{"compound": "Cr2 Ni3 Rh3", "space_group": "Pmmm, No. 47", "method": "DFT-r2SCAN", "elastic constant (C44) [GPa]": 158, "elastic constant (C55) [GPa]": 143, "elastic constant (C66) [GPa]": 161}
{"compound": "GdRh4B4", "space_group": "P42/nmc", "method": "DFT-r2SCAN", "elastic constant (C11) [GPa]": 436, "elastic constant (C12) [GPa]": 142, "elastic constant (C13) [GPa]": 151, "elastic constant (C33) [GPa]": 414, "elastic constant (C44) [GPa]": 74.2, "elastic constant (C66) [GPa]": 100}
{"compound": "Ga5 Mg5 Pd2", "space_group": "C2/m, No. 12", "method": "DFT-r2SCAN", "elastic constant (C11) [GPa]": 109, "elastic constant (C12) [GPa]": 44.9, "elastic constant (C13) [GPa]": 54.5, "elastic constant (C22) [GPa]": 140, "elastic constant (C23) [GPa]": 45.5, "elastic constant (C33) [GPa]": 122}
{"compound": "As1 Au1 K2", "space_group": "Cmcm, No. 63", "method": "r2SCAN+rVV10", "elastic constant (C44) [GPa]": 22.1, "elastic constant (C55) [GPa]": 7.4, "elastic constant (C66) [GPa]": 7.2}
{"compound": "Mo4 Na5 O16 Y1", "space_group": "I41/a, No. 88", "method": "DFT-r2SCAN", "elastic constant (C11) [GPa]": 93.6, "elastic constant (C12) [GPa]": 34.6, "elastic constant (C13) [GPa]": 40.6, "elastic constant (C33) [GPa]": 85.1, "elastic constant (C44) [GPa]": 24.3, "elastic constant (C66) [GPa]": 22.1}
{"compound": "Ca2 Pt1 Rh3", "space_group": "R-3m, No. 166", "method": "DFT-r2SCAN", "elastic constant (C11) [GPa]": 226, "elastic constant (C12) [GPa]": 106, "elastic constant (C13) [GPa]": 90.7, "elastic constant (C33) [GPa]": 247, "elastic constant (C44) [GPa]": 65.2, "elastic constant (C14) [GPa]": 14.5}
{"compound": "SrMg2Ag3", "space_group": "P6/mmm", "method": "DFT-r2SCAN", "elastic constant (C11) [GPa]": 81.0, "elastic constant (C12) [GPa]": 33.7, "elastic constant (C13) [GPa]": 35.7, "elastic constant (C33) [GPa]": 92.6, "elastic constant (C44) [GPa]": 24.6}
{"compound": "Ca1 O12 V4 Zn3", "space_group": "P-1, No. 2", "method": "r2SCAN+U", "elastic constant (C44) [GPa]": 109, "elastic constant (C55) [GPa]": 96.8, "elastic constant (C66) [GPa]": 122, "elastic constant (C14) [GPa]": -3.8, "elastic constant (C15) [GPa]": 4.4, "elastic constant (C16) [GPa]": -4.3}
{"compound": "Hf4 Pd3 Rh1", "space_group": "Pm, No. 6", "method": "DFT-r2SCAN", "elastic constant (C11) [GPa]": 216, "elastic constant (C12) [GPa]": 155, "elastic constant (C13) [GPa]": 151, "elastic constant (C22) [GPa]": 240, "elastic constant (C23) [GPa]": 132, "elastic constant (C33) [GPa]": 153}
{"compound": "Cr1 Ni3 S2 Se2", "space_group": "Cmm2, No. 35", "method": "DFT-r2SCAN", "elastic constant (C44) [GPa]": 13.2, "elastic constant (C55) [GPa]": 14.3, "elastic constant (C66) [GPa]": 36.6}
{"compound": "Au1 Pt1 Sr2", "space_group": "Amm2, No. 38", "method": "DFT-r2SCAN", "elastic constant (C44) [GPa]": 22.0, "elastic constant (C55) [GPa]": 28.8, "elastic constant (C66) [GPa]": 31.5}
{"compound": "Br1 Ce1 Mo1 O4", "space_group": "Pc, No. 7", "method": "r2SCAN+U", "elastic constant (C46) [GPa]": 0.1}
{"compound": "B2 Cu2 S3 Se1", "space_group": "C2, No. 5", "method": "DFT-r2SCAN", "elastic constant (C11) [GPa]": 202, "elastic constant (C12) [GPa]": 86.7, "elastic constant (C13) [GPa]": 61.7, "elastic constant (C22) [GPa]": 174, "elastic constant (C23) [GPa]": 83.4, "elastic constant (C33) [GPa]": 204}
{"compound": "SnTe2", "space_group": "I-42d", "method": "r2SCAN+rVV10", "elastic constant (C11) [GPa]": 26.3, "elastic constant (C12) [GPa]": 6.6, "elastic constant (C13) [GPa]": 17.6, "elastic constant (C33) [GPa]": 32.6, "elastic constant (C44) [GPa]": 17.8, "elastic constant (C66) [GPa]": 12.1}
{"compound": "Pt3 Rh2 Ta3", "space_group": "Immm, No. 71", "method": "DFT-r2SCAN", "elastic constant (C44) [GPa]": 130, "elastic constant (C55) [GPa]": 144, "elastic constant (C66) [GPa]": 158}
{"compound": "InBr3", "space_group": "C2/m", "method": "r2SCAN+rVV10", "elastic constant (C11) [GPa]": 39.2, "elastic constant (C12) [GPa]": 14.3, "elastic constant (C13) [GPa]": 5.3, "elastic constant (C22) [GPa]": 40.2, "elastic constant (C23) [GPa]": 5.3, "elastic constant (C33) [GPa]": 23.1}